{"compound": "HfS₃ (hafnium trisulfide)", "space_group": "P2₁/m", "method": "optB88-vdW", "lowest zone-center optical phonon frequency (negative if imaginary) [1/cm]": 65.42}
{"compound": "CsBe₄P₃", "space_group": "P4/mmm", "system": "uniaxial strain ∥ [100]: -1%", "method": "r2SCAN", "lowest zone-center optical phonon frequency (negative if imaginary) [1/cm]": 72.94}
{"compound": "Ta3W2V", "space_group": "P4/mmm", "method": "PET-OMat-S (machine-learned potential)", "lowest zone-center optical phonon frequency (negative if imaginary) [1/cm]": 62.62}
{"compound": "Ti₂SiC", "space_group": "P4/mmm", "system": "uniaxial strain ∥ [100]: +0.5%", "method": "PBEsol", "lowest zone-center optical phonon frequency (negative if imaginary) [1/cm]": 47.75}